Calculated properties

Calculations on Ca3PI3(310) surface (I4_132) (a half-occupied layer of I termination above Ca, from the bulk band edges) with r²SCAN+rVV10 yield an E_vac − E_VBM of 5.2 eV.

With r2SCAN, we obtain for Na3PO4·3H2O (R3) a VB1–VB2 splitting of 0.00 eV.

With HSE06, we obtain for substitutional C on the N site (C_N) in SrSi6N8 (Imm2) (4d site at (0, 0.32, 0.14)) a (+1/0) CTL above the VBM of 0.19 eV, a (+1/0) CTL below the CBM of 4.26 eV, a (0/−1) CTL above the VBM of 1.48 eV and a (0/−1) CTL below the CBM of 2.97 eV.

Calculations on GaAl3P3As (R3m) with LDA yield a bulk modulus B of 85 GPa.

With r²SCAN+rVV10, we obtain for CdSnGe2O6 (R3) (on the lattice of MgSnGe2O6) a wavenumber of the lowest-lying optical phonon at the Brillouin zone centre (negative if imaginary) of 84.34 cm-1.

With r²SCAN+rVV10, we obtain for Tl2Ac2ZrSe6 (C2/m) an energy above the hull (EAH) of 99 meV per atom, a cohesive energy E_c of 4.71 eV per atom, a density of 6.50 g/cc and a formation energy with SOC of -1.543 eV per atom.

With r²SCAN with HSE06 band edges, we obtain for As on N's site in wurtzite AlN (P63mc) (in the growth that favours it most) a formation energy at the VBM for charge state +3 of 1.14 eV, a formation energy at the VBM for charge state +2 of 1.50 eV, a formation energy at the VBM for charge state +1 of 2.27 eV, a formation energy at the VBM for charge state 0 of 3.72 eV, a formation energy at the VBM for charge state -1 of 9.49 eV and a formation energy at the VBM for charge state -2 of 15.66 eV.

Calculations on an O-site vacancy (V_O) in Sc6WO12 (R-3) (Wyckoff site 18f, x = 0.02, y = 0.22, z = 0.39) with r²SCAN with HSE06 band edges (remark: further charges may be stable) yield a (+2/+1) CTL above the VBM of 3.74 eV and a (+2/+1) CTL below the CBM of 0.92 eV.

Calculations on BaSb2S4 (Cc) with HSE06 yield a calculated energy band gap of 2.5 eV.

With r²SCAN shifted to the HSE06 gap, we obtain for AgCuPu2O8 (P-1) an index of refraction at 45° to the a-axis for a wavelength of 589 nm of 2.81, a refractive index at 589 nm for light polarized at 44° to b of 3.26 and an index of refraction at 47° to the a-axis for a wavelength of 589 nm of 5.27.

With r²SCAN shifted to the HSE06 gap, we obtain for Ba3ScAl2O8 (C2/m) a calculated absorption onset relative to the band gap of 0.21 eV, a threshold energy for direct absorption of 10 per micrometer of 2.43 eV, an optical absorption coefficient for vertical transitions at a wavelength of 589 nm of 0.00 per μm and a theoretical maximum power conversion efficiency of a 0.5 μm thick solar cell from direct absorption of 14.1 %.

With r2SCAN, we obtain for YbIrSi (Pnma) a density of states at the Fermi level with spin-orbit coupling of 2.13 per eV per atom.

With r2SCAN, we obtain for Zr3BBi (Cmcm) an interband ε_2 at 0.5 eV of 35, an interband ε_2 at 0.75 eV of 21, an interband ε_2 at 1 eV of 19, an interband ε_2 at 1.25 eV of 21, an interband ε_2 at 1.5 eV of 22 and an interband ε_2 at 2 eV of 19.

With r2SCAN, we obtain for HZO (P-4m2) (at a temperature of 300 K) a κ_ph of 3.5 W/(m·K), a lattice thermal conductivity κ_pure of isotopically pure material of 3.5 W/(m·K), a lattice thermal conductivity of a polycrystal with 100 nm grains of 3.4 W/(m·K), a lattice thermal diffusivity of 1.3 mm²/s, a constant-volume heat capacity of 2.81 MJ/(m³ K) and a heat-capacity-weighted anharmonic phonon linewidth as a percentage of frequency of 7.1.

Calculations on C5H5BrClN (Pca2_1) (at a pressure of 2 GPa) with rVV10 yield a wavenumber of the lowest-lying optical phonon at the Brillouin zone centre (negative if imaginary) of 12.38 cm-1.

Calculations on P63/mmc TaS2(0001) on P312 SrGeTeO6(0001) with r²SCAN+rVV10 with HSE06 band edges (remark: this method failed a lab check: a barrier's change between two metals on one substrate) yield a Φ_Bn of 4.15 eV and a Φ_Bp of 1.09 eV.

Calculations on PdPt6Zn (P4/mmm) with r2SCAN yield an average Pd Bader charge of 0.18 e, an average Pt Bader charge of -0.17 e and an average Zn Bader charge of 0.82 e.

With r2SCAN, we obtain for D019 MoIr3(0001) surface (thickness t = 4.4 Å) a WF of 5.2 eV.

With r²SCAN+rVV10, we obtain for K2Cd2SeS2 (C2/m) a conduction-band effective mass of 0.27 m_0.

Calculations on the 151Eu Mössbauer spectrum of EuCl2F (C2/c) with r2SCAN yield a europium isomer shift referenced to EuF3 of -0.4 mm/s.

Calculations on Co migration by the interstitial mechanism in SnO (P4/nmm) (tetragonal, charge +1, unpaired electrons: 2) with HSE06 yield a barrier to migration along the (0 0 1) plane of 0.50 eV.

With strained cells' levels (r²SCAN, without spin-orbit coupling), we obtain for Cd2TeS (P3m1) a hole deformation potential of 3.0 eV.

With r2SCAN, we obtain for strontium thiogallate (Cccm) (at a temperature of 300 K) a frequency below which phonons contribute 50% of κ_L in 100 nm grains of 65 cm-1 and a frequency below which phonons contribute 90% of κ_L in 100 nm grains of 170 cm-1.

With r2SCAN, we obtain for hexagonal iron monostannide (at a temperature of 600 K) (remark: metallic, and in good metals electrons carry most of the heat; by PBEsol, their part is 24 W/(m K) at 300 K; the lattice part leaves out scattering by electrons, so may be too high) an a-axis phonon thermal conductivity κ_ph of 2.9 W/(m·K), a κ_ph ∥ b of 2.9 W/(m·K) and a κ_lat (c axis) of 2.8 W/(m·K).

Calculations on Nb3SBr4Cl3 (P3m1) with r²SCAN+rVV10 yield a m_h* (ab plane) of 7.7 m_0 and a hole effective mass along c of 11 m_0.

With HSE06 + SOC, we obtain for electron carriers in RbNbB2O6 (Pmn2_1) a (S²σ/τ)_max at T = 300 K subject to abs(S) ≥ 100 μV/K of 8.1 ×10¹⁰ W/(m K² s).

Calculations on Rh3Co4Ni (Pm) (+4.5% shear, axes [100] and [010]) with PBEsol yield a mean nearest-neighbor separation of 2.445 Å, a min. Rh–1NN distance of 2.487 Å and a longest Rh bond length in the first coordination shell of 2.645 Å.

With r2SCAN, we obtain for Gd2GeO5 (Pnma) (at a temperature of 600 K) a grain-interior phonon thermal conductivity parallel to a at 100 nm grain size of 1.9 W/(m·K), a κ_L ∥ b (within one 100 nm grain) of 3.4 W/(m·K) and a κ_L ∥ c (within one 100 nm grain) of 1.8 W/(m·K).

Calculations on valence-band holes in SrPdPt2O6 (Cmmm) with HSE06 + SOC yield a thermoelectric power (TEP) at 600 K with doping of 1e+18 per cubic centimetre of 762 uV/K, a thermoelectric power (TEP) at 600 K with doping of 1e+19 per cubic centimetre of 563 uV/K, a thermoelectric power (TEP) at 600 K with doping of 1e+20 per cubic centimetre of 365 uV/K and a thermoelectric power (TEP) at 600 K with doping of 1e+21 per cubic centimetre of 169 uV/K.

With r²SCAN+rVV10, we obtain for Ba4IrSI2 (P2/m) an atomic volume of 38 Å^3/atom.

Calculations on Mg4TeSe3 (P-43m) with GLLB-SC yield a hole eff. mass (directional harmonic avg.) of 0.586 m_0.

With r²SCAN+rVV10, we obtain for a two-dimensional structure of PbMn2Br6 (C2/m) (1L) a surface electron affinity χ of 3.8 eV.